Simulation summary

Q: What does mBEEF give for K$_2$LiRhH$_6$ (space group Fm-3m, #225)?
A: The cell volume is 491.8 Å³ and the number of formula units Z is 4.

Q: What does PBE+D3 give for LiBa$_4$Ta$_3$O$_{12}$ (space group P6$_3$mc, #186)?
A: The volume of the unit cell (40 atoms) is 556.8 Å³ and the volume per atom is 13.92 Å³.

Task: estimate the r²SCAN+rVV10 result for diarsenic trisulfide (As$_2$S$_3$) (space group C2/m, #12).
Answer: cell volume (Z = 4) 436.2 Å³

Q: What does DFT-PBEsol give for Rb$_2$Hg$_2$TeSe (space group C2/m, #12)?
A: The unit cell volume is 1003 Å³ and the number of formula units Z is 4.

Task: estimate the r²SCAN+rVV10 result for InAlNbTe$_5$ (space group P-1, #2).
Answer: volume of the conventional unit cell (Z = 4) 1024 Å³

Q: What does DFT-r2SCAN give for Y₂Ag₂SeSTe₂ (space group Cm, #8)?
A: The unit cell volume (16 atoms) is 424.7 Å³.

Task: estimate the PBEsol+U result for ordered MgS$_{0.5}$Se$_{0.5}$ (space group P3m1, #156).
Answer: cell volume (12 atoms) 291.4 Å³ and volume per atom 24.28 Å³

Q: What does r²SCAN+rVV10 give for Ba$_2$Ti$_5$O$_9$ (space group P4/mmm, #123)?
A: The unit-cell volume is 194.9 Å³, the number of atoms in the cell is 16 and the volume per atom is 12.18 Å³.

Q: What does DFT-r2SCAN give for AgPd$_7$S$_8$ (space group P2/m, #10)?
A: The volume of the unit cell is 282.2 Å³ and the number of formula units Z is 1.

Q: What does DFT-PBEsol give for Ta$_2$Ir$_2$AlSb (space group I-42d, #122)?
A: The unit cell volume is 449.5 Å³, the number of formula units Z is 4 and the volume per atom is 18.73 Å³.

Q: What does DFT-HSE06 give for ZrCuIn (space group F-43m)?
A: The cell volume (Z = 4) is 239.0 Å³.

Q: What does PBEsol+D3(BJ) give for Cs$_2$NaLiSe$_2$ (space group P-4m2, #115)?
A: The volume of the conventional unit cell is 172.0 Å³ and the number of atoms in the cell is 6.

Task: estimate the optB86b-vdW result for tetragonal barium tin tetrafluoride.
Answer: unit cell volume (Z = 2) 206.2 Å³

Task: estimate the DFT-r2SCAN result for KEuGe$_2$O$_6$ (space group C2/c, #15).
Answer: volume of the conventional unit cell (Z = 12) 1784 Å³

Q: What does r²SCANh give for Ga$_{32}$As$_8$P$_{23}$N (space group I-42m, #121)?
A: The cell volume V is 2611 Å³, the number of formula units Z is 2 and the volume per atom is 20.40 Å³.

Task: estimate the SevenNet-0 (machine-learned potential) result for bromargyrite (silver(I) bromide).
Answer: cell volume V (Z = 4) 200.7 Å³ and volume per atom 25.09 Å³